Calculated properties

According to r²SCAN, monoclinic RuTl$_{3}$K$_{3}$O$_{8}$ (No. 12) has an average volume per atom of 16 A^3/atom.
According to HSE06, Al on the Si site in tetragonal Sn$_{8}$Ba$_{13}$Si$_{6}$As$_{22}$ (No. 121) (site 8i at 0.08 0.08 0.6) has a trap level E$_{t}$ − E$_{v}$ (0/−) of 0.03 eV and a trap depth E$_{c}$ − E$_{t}$ (0/−) of 1.15 eV.
According to HSE06, rhombohedral FeSiP$_{3}$O$_{11}$ (No. 167) has a calculated band-gap energy of 4.4 eV.
At the r²SCAN level, tetragonal Ga$_{2}$FeSe$_{4}$ (No. 111) (at 600 K) shows a lattice thermal conductivity along the a axis within a single 100 nm grain of 3.6 W/(m·K), a single-grain lattice thermal conductivity κ$_{l}$ (b axis, 100 nm grain) of 3.6 W/(m·K) and a c-axis lattice thermal conductivity of a single 100 nm grain of 2.5 W/(m·K).
At the r2SCAN+rVV10 level, monoclinic K$_{2}$RbCs$_{3}$I$_{6}$ (No. 12) shows an enthalpy of formation of -1.7 eV per atom.
According to r2SCAN+rVV10 with HSE06 band edges, InGaAs$_{2}$(112) [P-4m2] [zincblende (110)] with a BiScO$_{3}$(010) [Cc] overlayer has a valence band discontinuity ΔE$_{v}$ (positive if higher in BiScO$_{3}$) of -2.28 eV.
According to r2SCAN with HSE06 band edges, a Ca self-interstitial in tetragonal Cu$_{2}$CaO$_{4}$ (No. 88) (in equilibrium with the phases into which the crystal would decompose) has an E$_{form}$ at the VBM (q = 0) of 5.02 eV.
According to r2SCAN+D4, orthorhombic W$_{2}$NbB$_{3}$ (No. 63) has an average volume per atom of 11 A^3/atom.
According to HSE06, Ba on the Zr site in baddeleyite (ZrO$_{2}$) (remark: the host may rearrange around Ba_Zr(+1); a lower state of Ba_Zr(+1) may be missing; the host may rearrange around Ba_Zr(0)) has a trap level E$_{t}$ − E$_{v}$ (+/0) of 0.70 eV and a trap depth E$_{c}$ − E$_{t}$ (+/0) of 4.51 eV.
At the r²SCAN level, Cu3AsS4 (P-43m) shows an ε$_{2}$^inter(3 eV) of 6.7 and an ε$_{2}$^inter(5 eV) of 6.4.
According to HSE06, orthorhombic VAlO$_{3}$ (No. 62) has a highest V on-site moment magnitude within atom-centered spheres of 1.58 μB.
At the r²SCAN level, MgTiN2 (Pnma) shows a bulk modulus K of 174 GPa.
At the r2SCAN + SOC level, monoclinic V$_{2}$TiAg$_{2}$Se$_{6}$ (No. 12) shows an upper limit of the energy product of 8 kJ/m³ and a μ₀M_spin of 0.20 T.
According to r²SCAN, rhombohedral Zn$_{3}$Cu$_{4}$Mn (No. 166) has a closest Cu–Zn contact distance of 2.49 Å and a closest Mn–Cu contact distance of 2.56 Å.
According to WC, α-cristobalite SiO$_{2}$ has a calculated band-gap energy of 5.9 eV. Measurements on SiO2 (amorphous) find a band gap of 8.9 eV (approximate).
According to r²SCAN, N_Si at the graded SiO$_{2}$/Si(001) interface (0.84×10¹⁴ per cm²) (remark: another sort of site lies lower; a nearly equal site gives another shift; an idealized interface; this method failed its lab check) has an E$_{seg}$ (from bulk Si) of -1.29 eV and an upward shift of the SiO$_{2}$ band edges relative to silicon caused by the dopant of -0.07 eV.